Computed values

ScPt (Pnma) was studied in DFT-r2SCAN, where its E_hull equals 14 meV atom⁻¹, its cohesive energy E_c equals 6.16 eV/atom, its DOS(E_F) equals 0.56 per eV per atom, its Sommerfeld parameter γ from the bare DOS at E_F equals 2.62 mJ/(mol K²), its volumetric mass density equals 10.77 g/cm^3 and its formation energy with SOC equals -1.279 eV/atom. In the lab, ScPt (CsCl type, Pm-3m) shows a Sommerfeld coefficient of 2.64 mJ/(mol K²). In the lab, ScPt (phase not stated) shows a formation enthalpy of -209.6 kJ/mol (298 K, high temperature calorimetry).
ordered ZnGa₀.₇₅Al₀.₂₅ (C2/m) was studied in DFT-r2SCAN, where its E_hull equals 90 meV atom⁻¹, its cohesive energy E_c equals 2.16 eV/atom, its DOS(E_F) equals 0.28 per eV per atom, its Sommerfeld parameter γ from the bare DOS at E_F equals 1.30 mJ/(mol K²) and its volumetric mass density equals 6.07 g/cm^3.
TlLaO₃ (R3̄) was studied in a learned potential, harmonic, on a structure that the potential relaxed and DFT didn't, where its MLIP ratio of the top to the bottom of the first phonon gap (1 if gapless) equals 1, its MLIP zero-point energy E_ZPE equals 47.6 meV atom⁻¹ and its vibrational entropy at 298 K from a machine-learning potential equals 137.0 J/(mol K).
Within harmonic phonons (r²SCAN+U, with PBEsol+U's Born charges), MgNi₄O₈ (R3̄m) is found to have an ω_upper/ω_lower of the lowest-lying phonon gap (r2SCAN+U, 1 if none) of 1, a zero-point energy (r2SCAN+U) of 82.2 meV atom⁻¹, a vibrational entropy at 298 K (r2SCAN+U) of 172 J/(mol K) and a vibrational heat capacity C_v at 298 K from r2SCAN+U harmonic phonons of 221 J/(mol K).
V₃Mo (Cmcm) was studied in PBEsol+DMFT, where its linear specific heat coefficient γ equals 15.460 mJ/(mol K²).
Within PBEsol+DMFT, Cr₂Rh₃ (I4/mmm) (+6.75% shear deformation between [110] and [001]) is found to have a linear specific heat coefficient γ of 16.210 mJ/(mol K²).
Ni₃GaSn₅ (C2/m) was studied in DFT-r2SCAN, where its E_hull equals 116 meV atom⁻¹, its cohesive energy E_c equals 3.75 eV/atom, its DOS(E_F) equals 0.28 per eV per atom, its Sommerfeld parameter γ from the bare DOS at E_F equals 6.03 mJ/(mol K²), its volumetric mass density equals 7.38 g/cm^3 and its formation energy with SOC equals -0.070 eV/atom.
BaMgRhIn₃ (Pmma) was studied in DFT-r2SCAN, where its E_hull equals 42 meV atom⁻¹, its cohesive energy E_c equals 3.27 eV/atom, its DOS(E_F) equals 0.58 per eV per atom, its Sommerfeld parameter γ from the bare DOS at E_F equals 8.16 mJ/(mol K²) and its volumetric mass density equals 6.70 g/cm^3.
Within r²SCAN+rVV10, quasi-harmonic to first order, at constant pressure, with the electrons' part, if any, ordered Mg₀.₂₅Cd₀.₂₅Zn₀.₅Te (I4̄2m) is found to have a r2SCAN isobaric heat capacity at 300 K of 48.2 J/(mol K).
ordered TiGe₀.₅Si₁.₅ (Pmmn) was studied in DFT-r2SCAN, where its specific heat capacity at 300 K equals 0.527 J/g·K and its electronic heat capacity equals 0.6 J/(mol K).
CeNiSi (I41md) was studied in DFT-r2SCAN, where its E_hull equals 4 meV atom⁻¹, its cohesive energy E_c equals 5.17 eV/atom, its DOS(E_F) equals 1.29 per eV per atom, its Sommerfeld parameter γ from the bare DOS at E_F equals 9.12 mJ/(mol K²) and its volumetric mass density equals 6.65 g/cm^3.
Within r²SCAN+rVV10, NaEu₂Te₃ (C2/c) is found to have an E_hull of 5 meV atom⁻¹, a cohesive energy E_c of 3.87 eV/atom, a DOS(E_F) of 1.02 per eV per atom, a Sommerfeld parameter γ from the bare DOS at E_F of 14.46 mJ/(mol K²), a volumetric mass density of 5.92 g/cm^3 and a formation energy with SOC of -1.641 eV/atom.
Within DFT-r2SCAN, Zr2CoIr (Amm2) is found to have an E_hull of 84 meV atom⁻¹, a cohesive energy E_c of 6.37 eV/atom, a DOS(E_F) of 0.70 per eV per atom, a Sommerfeld parameter γ from the bare DOS at E_F of 6.56 mJ/(mol K²), a volumetric mass density of 10.25 g/cm^3 and a formation energy with SOC of -0.562 eV/atom.
Within DFT-r2SCAN, CaIr₂O₆ (P3̄1m) is found to have a constant-volume heat capacity (Cv, 50 K) of 25.2 J/(mol K), a constant-volume heat capacity (Cv, 100 K) of 65.7 J/(mol K), a constant-volume heat capacity (Cv, 200 K) of 130.5 J/(mol K), a constant-volume heat capacity (Cv, 298 K) of 168.3 J/(mol K), a constant-volume heat capacity (Cv, 600 K) of 207.0 J/(mol K) and a constant-volume heat capacity (Cv, 1000 K) of 217.8 J/(mol K).
Mg₂Ni₃Sn₂ (R3m) was studied in DFT-r2SCAN, where its E_hull equals 0.0 meV atom⁻¹, its cohesive energy E_c equals 3.69 eV/atom, its DOS(E_F) equals 0.49 per eV per atom, its Sommerfeld parameter γ from the bare DOS at E_F equals 8.12 mJ/(mol K²), its volumetric mass density equals 6.86 g/cm^3 and its formation energy with SOC equals -0.276 eV/atom.
Within PBEsol+DMFT, Sc₂PdAg (Fm3̄m) is found to have a linear specific heat coefficient γ of 7.372 mJ/(mol K²).
Within PBEsol+DMFT, Au₄TiCu (C2/m) (SL with (m, n) = (2, 2)) is found to have a linear specific heat coefficient γ of 9.816 mJ/(mol K²).
PdZr₃S₆ (R3̄) was studied in DFT-r2SCAN, where its E_hull equals 28 meV atom⁻¹, its cohesive energy E_c equals 5.48 eV/atom, its DOS(E_F) equals 0.12 per eV per atom, its Sommerfeld parameter γ from the bare DOS at E_F equals 2.9 mJ/(mol K²) and its volumetric mass density equals 4.55 g/cm^3.
Within DFT-r2SCAN, Ca₂Pd₄AgAs₃ (P4̄m2) is found to have an E_hull of 81 meV atom⁻¹, a cohesive energy E_c of 3.91 eV/atom, a DOS(E_F) of 0.51 per eV per atom, a Sommerfeld parameter γ from the bare DOS at E_F of 11.9 mJ/(mol K²) and a volumetric mass density of 7.26 g/cm^3.
Within r²SCAN+U, harmonic, at constant volume, sodium cuprate(III) (NaCuO2) (C2/m) is found to have a vibrational heat capacity C_v at 298 K from r2SCAN+U harmonic phonons of 77.6 J/(mol K).
Within DFT-r2SCAN, AmZnPO (R3̄m) is found to have an E_hull of 0.0 meV atom⁻¹, a cohesive energy E_c of 4.27 eV/atom, a DOS(E_F) of 0.38 per eV per atom, a Sommerfeld parameter γ from the bare DOS at E_F of 3.52 mJ/(mol K²), a volumetric mass density of 8.55 g/cm^3 and a formation energy with SOC of -1.815 eV/atom.
KCoMn₂Br₈ (P2/m) was studied in r²SCAN+U+rVV10, where its E_hull equals 94 meV atom⁻¹, its DOS(E_F) equals 0.39 per eV per atom, its Sommerfeld parameter γ from the bare DOS at E_F equals 11.0 mJ/(mol K²) and its volumetric mass density equals 4.22 g/cm^3.
Pd₃Se₄ (C2/m) was studied in PBEsol+DMFT, where its linear specific heat coefficient γ equals 7.371 mJ/(mol K²).
Rh₂AuIn₄ (R3̄m) was studied in DFT-r2SCAN, where its E_hull equals 110 meV atom⁻¹, its cohesive energy E_c equals 3.74 eV/atom, its DOS(E_F) equals 0.41 per eV per atom, its Sommerfeld parameter γ from the bare DOS at E_F equals 6.72 mJ/(mol K²), its volumetric mass density equals 9.74 g/cm^3 and its formation energy with SOC equals -0.328 eV/atom.
Hf₆VSb₂ (P6̄2m) was studied in DFT-r2SCAN, where its E_hull equals 17 meV atom⁻¹, its cohesive energy E_c equals 5.70 eV/atom, its DOS(E_F) equals 0.57 per eV per atom, its Sommerfeld parameter γ from the bare DOS at E_F equals 11.97 mJ/(mol K²), its volumetric mass density equals 11.92 g/cm^3 and its formation energy with SOC equals -0.376 eV/atom.
Within DFT-r2SCAN, La4RuSb (P21/m) is found to have an E_hull of 83 meV atom⁻¹, a cohesive energy E_c of 4.74 eV/atom, a DOS(E_F) of 0.78 per eV per atom, a Sommerfeld parameter γ from the bare DOS at E_F of 10.98 mJ/(mol K²), a volumetric mass density of 6.71 g/cm^3 and a formation energy with SOC of -0.643 eV/atom.
Within DFT-r2SCAN, iron digermanide (FeGe2) (P4₂/mnm) is found to have an E_hull of 202 meV atom⁻¹, a cohesive energy E_c of 3.97 eV/atom, a DOS(E_F) of 0.015 per eV per atom, a Sommerfeld parameter γ from the bare DOS at E_F of 0.09 mJ/(mol K²) and a volumetric mass density of 6.71 g/cm^3. In the lab, FeGe2 (tetragonal, I4/mcm) shows a density of 7.7 g/cm³.
Within PBEsol+DMFT, a (111)-oriented surface of Y₂FeGa₆ (Fm3̄m) (d_slab = 9.9 Å) is found to have a linear specific heat coefficient γ of 49.392 mJ/(mol K²).
sodium niobate (NaNbO3) (Pna2₁) was studied in DFT-r2SCAN, where its constant-volume heat capacity (Cv, 50 K) equals 15.0 J/(mol K), its constant-volume heat capacity (Cv, 100 K) equals 45.0 J/(mol K), its constant-volume heat capacity (Cv, 200 K) equals 81.5 J/(mol K), its constant-volume heat capacity (Cv, 298 K) equals 99.0 J/(mol K), its constant-volume heat capacity (Cv, 600 K) equals 116.5 J/(mol K) and its constant-volume heat capacity (Cv, 1000 K) equals 121.5 J/(mol K).
Within DFT-r2SCAN, BaSr₈Au₄ (C2/m) is found to have an E_hull of 24 meV atom⁻¹, a cohesive energy E_c of 2.84 eV/atom, a DOS(E_F) of 0.67 per eV per atom, a Sommerfeld parameter γ from the bare DOS at E_F of 20.4 mJ/(mol K²), a volumetric mass density of 4.71 g/cm^3 and a formation energy with SOC of -0.524 eV/atom.
Within PBEsol+DMFT, Pt₃Ni₂Ag (P4/mmm) is found to have a linear specific heat coefficient γ of 41.856 mJ/(mol K²).
CaRh₂Cu₄ (I4/mmm) was studied in DFT-r2SCAN, where its E_hull equals 80 meV atom⁻¹, its cohesive energy E_c equals 4.19 eV/atom, its DOS(E_F) equals 0.52 per eV per atom, its Sommerfeld parameter γ from the bare DOS at E_F equals 8.61 mJ/(mol K²) and its volumetric mass density equals 8.14 g/cm^3.